DFT results

compound; space group; method; real part of the dielectric function at 633 nm; absorptive part ε2 of the complex permittivity for 633 nm light
VMoCr2; P4/mmm, No. 123; DFT-r2SCAN; 16; 35